DFT results

| Compound | Space group | Method | Result |
|---|---|---|---|
| NiO$_{10}$U$_3$ | No. 2 | r²SCAN+U | rms displacement along one axis at 0 K (Ni) 0.040 Å; rms displacement along one axis at 0 K (U) 0.026 Å; rms displacement along one axis at 0 K (O) 0.062 Å |
| Na$_3$S$_3$Sb | No. 198 | r²SCAN | rms displacement along one axis at 0 K (Na) 0.078 Å; rms displacement along one axis at 0 K (Sb) 0.043 Å; rms displacement along one axis at 0 K (S) 0.063 Å |
| BaB4S7 | Pmn21 | r²SCAN | rms displacement along one axis at 0 K (Ba) 0.040 Å; rms displacement along one axis at 0 K (B) 0.057 Å; rms displacement along one axis at 0 K (S) 0.047 Å |
| K$_2$NiS$_4$V | No. 70 | r²SCAN+rVV10 | rms displacement along one axis at 0 K (K) 0.068 Å; rms displacement along one axis at 0 K (Ni) 0.051 Å; rms displacement along one axis at 0 K (V) 0.044 Å; rms displacement along one axis at 0 K (S) 0.059 Å |
| As$_4$MgRh$_6$ | No. 187 | r²SCAN | rms displacement along one axis at 0 K (Mg) 0.070 Å; rms displacement along one axis at 0 K (Rh) 0.037 Å; rms displacement along one axis at 0 K (As) 0.037 Å |
| O$_3$SiV | No. 15 | r²SCAN+U | rms displacement along one axis at 0 K (V) 0.039 Å; rms displacement along one axis at 0 K (Si) 0.039 Å; rms displacement along one axis at 0 K (O) 0.052 Å |
| BGaO$_4$Pb | No. 62 | r²SCAN | rms displacement along one axis at 0 K (Pb) 0.033 Å; rms displacement along one axis at 0 K (Ga) 0.038 Å; rms displacement along one axis at 0 K (B) 0.052 Å; rms displacement along one axis at 0 K (O) 0.055 Å |
| AlCoMn$_2$ | No. 216 | r²SCAN | rms displacement along one axis at 0 K (Mn) 0.040 Å; rms displacement along one axis at 0 K (Co) 0.039 Å; rms displacement along one axis at 0 K (Al) 0.048 Å |
| CeSe2S | P21/m | r²SCAN+rVV10 | rms displacement along one axis at 0 K (Ce) 0.036 Å; rms displacement along one axis at 0 K (Se) 0.049 Å; rms displacement along one axis at 0 K (S) 0.052 Å |
| Ba3YFe2O9 | P3m1 | r²SCAN+U | rms displacement along one axis at 0 K (Ba) 0.038 Å; rms displacement along one axis at 0 K (Y) 0.033 Å; rms displacement along one axis at 0 K (Fe) 0.036 Å; rms displacement along one axis at 0 K (O) 0.061 Å |
| AuInTi | No. 216 | r²SCAN | rms displacement along one axis at 0 K (Ti) 0.043 Å; rms displacement along one axis at 0 K (Au) 0.031 Å; rms displacement along one axis at 0 K (In) 0.036 Å |
| AgAlSe2 | P-4m2 | r²SCAN+rVV10 | rms displacement along one axis at 0 K (Ag) 0.057 Å; rms displacement along one axis at 0 K (Al) 0.054 Å; rms displacement along one axis at 0 K (Se) 0.046 Å |
| Rh$_2$Si | No. 62 | r²SCAN | rms displacement along one axis at 0 K (Rh) 0.034 Å; rms displacement along one axis at 0 K (Si) 0.048 Å |
| CoO2 | C2/m | r²SCAN+U+rVV10 | rms displacement along one axis at 0 K (Co) 0.035 Å; rms displacement along one axis at 0 K (O) 0.051 Å |
| Tl2TeS3 | Pnma | r²SCAN+rVV10 | rms displacement along one axis at 0 K (Tl) 0.046 Å; rms displacement along one axis at 0 K (Te) 0.042 Å; rms displacement along one axis at 0 K (S) 0.062 Å |